Computed values

[r²SCAN] Li2MgSiO4 (lithium magnesium orthosilicate) [P2/m]: unit cell volume = 64.96 Å³, number of atoms in the cell = 8
[PBEsol] simple cubic antimony: unit cell volume (1 atom) = 28.57 Å³, volume per atom = 28.57 Å³
[PBEsol] Ta2VN3 [P-6]: unit cell volume = 62.96 Å³, number of atoms in the cell = 6
[r2SCAN+U] Co3B7O13I [R3c]: unit cell volume (hexagonal axes, Z = 6) = 1352 Å³
[r²SCAN] ZrO(SO4) (zirconium oxysulfate) [I-4m2]: unit cell volume (14 atoms) = 178.5 Å³
[LAK] NaYbS2 [R-3m]: unit cell volume (hexagonal axes) = 266.4 Å³, number of atoms in the cell = 12
[rVV10] MnV3Se8 [P-3m1]: unit cell volume (Z = 1) = 253.5 Å³
[HSE06] ZnGeN2 (zinc germanium nitride) [C222]: unit cell volume = 271.7 Å³, number of formula units Z = 6, volume per atom = 11.32 Å³
[r²SCAN] Ca4Pt3 [P4/mmm]: unit cell volume (Z = 1) = 167.5 Å³
[r2SCAN+rVV10] MgNiAs [Pnma]: unit cell volume (12 atoms) = 177.8 Å³
[r²SCAN] Lu2Fe3Co4B3 [P6/mmm]: unit cell volume = 276.5 Å³, number of formula units Z = 2
[r²SCAN] Mg2Ni4C [I4_1/amd]: unit cell volume = 324.5 Å³, number of atoms in the cell = 28, volume per atom = 11.59 Å³
[PBE+U] GdBN2 [R-3c]: unit cell volume (hexagonal axes) = 842.4 Å³, number of atoms in the cell = 72
[HSE06] Cs2PbClI3Br2 [Fmm2]: unit cell volume = 1572 Å³, number of atoms in the cell = 36
[r2SCAN+rVV10] GdO(OH) [P21]: unit cell volume (8 atoms) = 91.52 Å³, volume per atom = 11.44 Å³
[r2SCAN+SOC] Li2RaSiSe4 [I-42m]: unit cell volume (16 atoms) = 420.6 Å³, volume per atom = 26.29 Å³